First-principles data

PBEsol predicts that a scandium-on-palladium substitution in pyrite-type PdSe2 (1/8 substitution) has a DOS within ~0.4 eV of EF of 0.605 states/eV per atom.